Computed values

PBEsol run on intermetallic Li3Pt (Fm-3m) (remark: doubtful) finished: cell volume V (Z = 4) = 216.1 Å³
r2SCAN run on Al8ZnPt4Ni6Ti (P4/mmm) finished: unit-cell volume = 514.4 Å³, number of formula units Z = 2